Simulation summary

[r2SCAN] Bi6ZrO8(PO4)2 [C2]: NLO coefficient d_powder = 1.06 pm/V, largest second-harmonic generation d coefficient for all-parallel polarisations = 1.50 pm/V, Miller's ratio = 0.021 pm/V
[WC] cubic ZnRuPtZr [F-43m]: average DOS within approximately ±0.2 eV of the Fermi level = 0.158 states/eV per atom, average Fermi velocity = 4.841 10⁵ m/s
[r2SCAN] tetragonal AuMn [P4/mmm], (110) slab, outermost layer AuMn, subsurface AuMn: outward relaxation of surface Au atoms relative to the slab center = -0.05 angstrom, outward relaxation of surface Mn atoms relative to the slab center = 0.02 angstrom
[HSE06] rhombohedral LuAsO3 [R3m]: lattice constant a = 5.975 angstrom, lattice constant c = 8.096 angstrom, density = 5.929 g cm⁻³, mean nearest-neighbour (NN) spacing = 1.863 angstrom
[r2SCAN] tetragonal Ni9Mn2Nb [P4/mmm]: interband imaginary permittivity ε″ at 3 eV = 21, interband imaginary permittivity ε″ at 5 eV = 6.9
[r2SCAN+SOC] NaSmSe2 [R-3m], holes: maximum power factor divided by relaxation time at 300 K = 9.0 ×10¹⁰ W/(m K² s), maximum power factor divided by relaxation time at 600 K = 22 ×10¹⁰ W/(m K² s), maximum power factor divided by relaxation time at 900 K = 35 ×10¹⁰ W/(m K² s)
[r2SCAN+rVV10] orthorhombic TiAl2S4 [Pnma]: max. atomic moment = 1.38 μB, volume magnetization μ0M = 0.00 T, energy change from FM to the most stable non-FM ordering = -39 meV per magnetic atom
[r2SCAN+U] tetragonal FeMnSbO6 [P4_2nm]: average on-site IFC (Mn) = 425 N/m, average on-site IFC (Fe) = 253 N/m, average on-site IFC (Sb) = 534 N/m, average on-site IFC (O) = 242 N/m
[r2SCAN+rVV10 shifted to the HSE06 gap] Cs2CN2 [Immm]: static refractive index n(0) = 1.71, ion-clamped dielectric constant = 2.92, index of refraction at 589 nm = 1.75, birefringence in the long-wavelength limit = 0.291, birefringence value (Δn) at λ = 589 nm = 0.328, constringence = 26
[r2SCAN] Li2(BF4)F [I41/amd]: Li c-axis RMS displacement at 298 K = 0.137 angstrom, Li RMS displacement ⊥ c at 298 K = 0.126 angstrom, B c-axis RMS displacement at 298 K = 0.099 angstrom, B RMS displacement ⊥ c at 298 K = 0.105 angstrom, F c-axis RMS displacement at 298 K = 0.156 angstrom, F RMS displacement ⊥ c at 298 K = 0.142 angstrom
[r2SCAN] monoclinic In2Pt2Ce [P2_1/m]: net magnetic moment μ = 0.00 Bohr magnetons per atom
[r2SCAN with HSE06 band edges] Rh2Si on top of Si(001), with segregated Zn (remark: this method failed its lab check): n-SBH = 0.62 eV, p-SBH = 0.50 eV
[r2SCAN+rVV10] In2SbP [I-42d]: dω_max/dP = 8.0 cm-1/GPa, Grüneisen parameter γi of the highest-wavenumber mode = 1.44, minimum mode Grüneisen parameter γ_min (ω ≥ 50 cm-1) = -0.5, bulk modulus = 57 GPa
[r2SCAN] trigonal GaBiTeO6 [P-31c] (remark: without LO-TO splitting): top zone-centre optical mode = 721 1/cm
[r2SCAN+U+rVV10] triclinic CuCeRb2Cl8 [P-1]: distance to the convex hull = 62 meV/atom, density = 3.01 g cm⁻³
[GW (G₀W₀@r2SCAN)] ε-MoO3, Zn-on-Mo substitution, 25% Zn: calculated maximum gap around the Fermi energy = 1.131 eV, calculated ε(lowest unoccupied) − ε(highest occupied) = 1.104 eV [experiment: undoped MoO3 (Pnma): band gap 2.9 eV]
[r2SCAN] monoclinic ordered Si0.75Ge0.25C [Cm], Cm order with 33% unlike pairs: density = 3.971 g cm⁻³, mean nearest-neighbour (NN) spacing = 1.892 angstrom, lattice constant a = 21.10 angstrom, unit cell dimension b = 3.115 angstrom, lattice constant c = 5.394 angstrom, β (conventional cell) = 104.8 deg
[r2SCAN] Ir3PdGe4 [Pm]: product of resistivity and electron mean free path along the least favourable axis = 52.1 ×10⁻¹⁶ Ω m²
[PBEsol] hexagonal CdS [P6_3mc], started as P63mc: lowest zone-centre optic mode frequency (negative when imaginary) = 36.66 1/cm
[r2SCAN+rVV10] monolayer GaTe on Ti(11-20) (remark: the sheet didn't stay whole): unrelaxed separation energy per unit area = 3.94 J/m^2, vertical separation dz at the interface = 1.52 angstrom, WF of the contact = 3.34 eV, vacuum level shift on adding the 2D layer = 1.40 eV
[r2SCAN] monoclinic PdSc2Si2 [C2/m] (remark: metallic, and in good metals electrons carry most of the heat): bulk/shear modulus ratio = 1.81, vl = 6.62 km s⁻¹, S-wave velocity VS = 3.73 km s⁻¹, vm = 4.15 km s⁻¹, Debye temperature = 478 K, lower limit of lattice thermal conductivity = 1.2 W/m-K
[r2SCAN+SOC] Sc2Se2S [C2/m], electrons (remark: The undoped crystal's own electrons and holes change the coefficient by 10 μV/K or more up to 10¹⁸ per cm³ at 900 K, and the second set's often at heavier doping and lower temperature too. Those values hang on the gap, and on giving electrons and holes the same relaxation time. r2SCAN usually makes a gap too narrow. HSE06 gives these bands a gap of 1.41 eV): Seebeck coefficient α for a doping density of 1e+18/cm³ at 300 K = -520 uV/K, Seebeck coefficient α for a doping density of 1e+19/cm³ at 300 K = -324 uV/K, Seebeck coefficient α for a doping density of 1e+20/cm³ at 300 K = -148 uV/K, Seebeck coefficient α for a doping density of 1e+21/cm³ at 300 K = -34 uV/K
[r2SCAN] trigonal Na2CmF6 [P-3]: calculated band-gap energy = 0.26 eV
[r2SCAN+rVV10] tetragonal PmLaO2Br2 [P4mm]: me* (DOS) = 0.83 m_0, NC (300 K) = 1.9e+19 cm^-3, gap to the next-higher conduction band = 0.53 eV, effective mass of holes = 1.5 m_0, m*_DOS,h = 2.7 m_0, effective valence band density of states (300 K) = 1.1e+20 cm^-3